| compound | space group | functional | result |
|---|---|---|---|
| Mg₂Ba₂SeS₃ | Pmm2, No. 25 | DFT (r2SCAN) | unit cell volume 210.2 Å³; number of formula units Z 1; volume per atom 26.27 Å³ |
| rutile SnO2 | P42/mnm | DFT (PBE) | unit cell volume (6 atoms) 76.78 Å³ |
| AuK₂TeO₆ | C2/m, No. 12 | DFT (r2SCAN) | unit cell volume (Z = 2) 303.6 Å³ |
| CuBF₄ | P2₁/c, No. 14 | DFT (r2SCAN) | unit cell volume 284.9 Å³; number of formula units Z 4; volume per atom 11.87 Å³ |
| Zr₃CN₂ | C2/m, No. 12 | DFT (PBEsol) | unit cell volume 291.2 Å³; number of atoms in the cell 24 |
| SbAsO₃ | C2/c, No. 15 | r2SCAN+rVV10 | unit cell volume 659.2 Å³; number of formula units Z 8 |
| R-Nb₂O₅ | C2/m, No. 12 | DFT (LDA) | unit cell volume 195.6 Å³; number of atoms in the cell 14 |
| Mo₂GeCAs | R3m, No. 160 | DFT (r2SCAN) | unit cell volume (hexagonal axes) 236.2 Å³; number of formula units Z 3; volume per atom 15.75 Å³ |
| SnGe | P6₃/mmc, No. 194 | PET-OMAD-S (machine-learned potential) | unit cell volume (4 atoms) 94.33 Å³ |
| HfCu | Pm3̄m, No. 221 | DFT (LDA) | unit cell volume 31.59 Å³; number of formula units Z 1; volume per atom 15.79 Å³ |
| CuAsSe4 | I41md | DFT (r2SCAN) | unit cell volume (24 atoms) 545.9 Å³ |
| AlNiH₆ | R3̄, No. 148 | PET-OMat-S (machine-learned potential) | unit cell volume (hexagonal axes) 192.3 Å³; number of formula units Z 3; volume per atom 8.011 Å³ |
| Na₂CsSbSe₄ | I4̄2m, No. 121 | DFT (LDA) | unit cell volume 496.5 Å³; number of formula units Z 2 |
| NiCrSe₂ | P3̄m1, No. 164 | MACE-MPA-0 (machine-learned potential) | unit cell volume 67.51 Å³; number of atoms in the cell 4 |
| Bi₂Sc₃ | R3̄m, No. 166 | OFR2 | unit cell volume (hexagonal axes) 792.7 Å³; number of atoms in the cell 30 |
| Sn₂Ti₆N | P3̄m1, No. 164 | DFT (PBEsol) | unit cell volume 141.5 Å³; number of formula units Z 1 |
| CoRh2O4 | Fd-3m | DFT (r2SCAN) | unit cell volume (Z = 8) 614.3 Å³ |
| Al₄Be₂₄RuCo₄FeSi₂ | P3m1, No. 156 | DFT (r2SCAN) | unit cell volume 312.1 Å³; number of atoms in the cell 36 |
| B1 MgSe | - | PET-OMAD-S (machine-learned potential) | unit cell volume 161.6 Å³; number of formula units Z 4; volume per atom 20.20 Å³ |
| CaAlGe3 | R-3m | DFT (r2SCAN) | unit cell volume (hexagonal axes) 671.1 Å³; number of atoms in the cell 30 |
| GaAlPSb | Pmc21 | DFT (PBEsol) | unit cell volume 193.9 Å³; number of formula units Z 2 |
| Al₂ScYN₄ | P2/m, No. 10 | SevenNet-0 (machine-learned potential) | unit cell volume 87.25 Å³; number of atoms in the cell 8 |
| InAuRb₂I₆ | Fm3̄m, No. 225 | PET-OMat-S (machine-learned potential) | unit cell volume (40 atoms) 1687 Å³ |
| Zn₂CdSeTe₂ | I4̄m2, No. 119 | hybrid DFT (HSE06) | unit cell volume (12 atoms) 346.8 Å³ |